First-principles data

Calculations on AlGeTe (space group R-3m, rhombohedral) (element: Te) with r²SCAN+rVV10 yield a surface V_Te formation energy of 3.32 eV.